According to DFT-r2SCAN, ScPt5Si (P4/mmm, #123) has a critical temperature for superconductivity with Coulomb parameter μ* = 0.10 of 0.00 K and a critical temperature for superconductivity with Coulomb parameter μ* = 0.16 of 0.00 K.
According to DFT-r2SCAN, La3Rh2In3 (C2/m) has a critical temperature for superconductivity with Coulomb parameter μ* = 0.10 of 0.87 K and a critical temperature for superconductivity with Coulomb parameter μ* = 0.16 of 0.21 K.
According to DFT-r2SCAN, LaNi2B2C (I4/mmm) has a critical temperature for superconductivity with Coulomb parameter μ* = 0.10 of 0.22 K and a critical temperature for superconductivity with Coulomb parameter μ* = 0.16 of 0.00 K.
At the PBEsol + spin-orbit coupling level, YHg3 (P6_3/mmc, #194) shows a critical temperature for superconductivity with Coulomb parameter μ* = 0.10 of 1.8 K and a critical temperature for superconductivity with Coulomb parameter μ* = 0.16 of 0.80 K.
At the DFT-r2SCAN level, Y2Ni2Ga (Immm, #71) shows a critical temperature for superconductivity with Coulomb parameter μ* = 0.10 of 0.53 K and a critical temperature for superconductivity with Coulomb parameter μ* = 0.16 of 0.00 K.
According to DFT-r2SCAN, V3S (I-42m) has a critical temperature for superconductivity with Coulomb parameter μ* = 0.10 of 6.6 K and a critical temperature for superconductivity with Coulomb parameter μ* = 0.16 of 3.0 K.
At the DFT-r2SCAN level, SrRh2Ge2 (I4/mmm, #139) shows a critical temperature for superconductivity with Coulomb parameter μ* = 0.10 of 0.00 K and a critical temperature for superconductivity with Coulomb parameter μ* = 0.16 of 0.00 K.